Calculated properties

Compound & Symmetry & Case & Method & Remark & Result \\
\hline
tetragonal TaNb$_2$ & I4/mmm, tetragonal & constrained to the TaMo$_2$ lattice & DFT-PBE & - & density of states within about 0.2 eV of the Fermi energy 1.214 states/eV per atom; average electron speed at the Fermi level 5.327 10⁵ m/s \\
orthorhombic Hf$_2$ZrRuN$_4$ & Pmmm, orthorhombic & - & DFT-PBEsol & - & density of states within about 0.2 eV of the Fermi energy 0.346 states/eV per atom \\
TiNb2N3 & P-6m2 & on the lattice of TiW2N3 & DFT-PBE & - & density of states within about 0.2 eV of the Fermi energy 0.394 states/eV per atom \\
CrB-type CaSi & Cmcm & - & DFT (r2SCAN) & - & density of states within about 0.2 eV of the Fermi energy 0.369 states/eV per atom; direction-averaged Drude plasma frequency 2.707 eV; bulk resistivity × MFP, directional mean 31.27 10⁻¹⁶ Ω m² \\
tetragonal NiAgCu$_2$ & I4/mmm, tetragonal & - & revPBE & doubtful & density of states within about 0.2 eV of the Fermi energy 0.438 states/eV per atom \\
cubic LiAg$_2$Al & Fm$\bar{3}$m, cubic & - & LAK & - & density of states within about 0.2 eV of the Fermi energy 0.275 states/eV per atom; average electron speed at the Fermi level 12.36 10⁵ m/s \\
TaC2 & P6/mmm & on the lattice of TaB2 & revPBE & - & density of states within about 0.2 eV of the Fermi energy 0.482 states/eV per atom; average electron speed at the Fermi level 7.924 10⁵ m/s; direction-averaged Drude plasma frequency 10.08 eV; intraband plasma energy for polarisation parallel to the basal plane 10.32 eV; ħω_p,c 9.588 eV; bulk resistivity × MFP, directional mean 4.368 10⁻¹⁶ Ω m² \\
tetragonal SrCu$_2$As$_2$ & I4/mmm, tetragonal & - & DFT (LDA) & - & density of states within about 0.2 eV of the Fermi energy 0.388 states/eV per atom \\